First-principles data

GGA-PBEsol predicts that Pb$_3$SnCd$_2$Te$_6$ (P3m1, trigonal) has a conventional cell volume of 369.8 Å³ and a number of formula units Z of 1. HSE03 predicts that Nb$_3$VO$_{10}$ (P1, triclinic) has a unit cell volume of 297.5 Å³ and a number of formula units Z of 1. MACE-MPA-0 (machine-learned potential) gives BaHfNi$_4$Al$_6$ (P6/mmm, hexagonal) a volume of the conventional unit cell of 195.2 Å³, a number of atoms in the cell of 12 and a volume per atom of 16.27 Å³. LDA predicts that rocksalt GaN (Fm$\bar{3}$m, cubic) has a cell volume V (8 atoms) of 74.49 Å³. PET-OMat-S (machine-learned potential) gives monoclinic WO$_3$ (P2$_1$/c, monoclinic) (remark: doubtful) a cell volume V of 459.0 Å³, a number of atoms in the cell of 32 and a volume per atom of 14.34 Å³. GGA-PBEsol gives CSi$_4$ (R$\bar{3}$m, rhombohedral) a unit cell volume (hexagonal axes, 30 atoms) of 472.2 Å³. PET-MAD-S 1.6 (machine-learned potential) predicts that CdMgS$_2$ (P3m1, trigonal) has a unit cell volume of 192.2 Å³, a number of atoms in the cell of 8 and a volume per atom of 24.02 Å³. HSE06 gives Sr$_3$Ca$_3$HfSn$_5$O$_{18}$ (P2$_1$/m, monoclinic) a unit cell volume of 763.8 Å³ and a number of formula units Z of 2. r²SCAN gives Cu$_3$Ti$_4$O$_{12}$ (Im$\bar{3}$, cubic) a unit cell volume of 392.9 Å³ and a number of atoms in the cell of 38. r2SCAN+U+rVV10 predicts that Cs$_2$MnICl$_6$ (I4/mmm, tetragonal) has a unit-cell volume of 660.8 Å³, a number of formula units Z of 2 and a volume per atom of 33.04 Å³. r2SCAN+rVV10 gives MgNi$_8$Zn$_{10}$Ga$_2$Ge$_3$ (Cm, monoclinic) a unit-cell volume (48 atoms) of 624.0 Å³ and a volume per atom of 13.00 Å³. PET-OMAD-S+D3(BJ) (machine-learned potential) predicts that InGa$_4$Sb$_5$ (R3m, rhombohedral) has a unit cell volume (hexagonal axes) of 858.9 Å³ and a number of atoms in the cell of 30. MS-PBEl predicts that Cs$_2$BiOF$_5$ (I4mm, tetragonal) has a unit-cell volume of 459.9 Å³ and a number of formula units Z of 2. HSE06 gives CsPb$_2$BiF$_8$ (P$\bar{3}$m1, trigonal) a cell volume V of 234.4 Å³ and a number of atoms in the cell of 12. r²SCAN gives Zr$_2$MoPd (Fm$\bar{3}$m, cubic) a unit cell volume of 293.3 Å³ and a number of atoms in the cell of 16. r²SCAN predicts that MoIrSi (Pnma, orthorhombic) has a unit cell volume of 169.3 Å³ and a number of atoms in the cell of 12.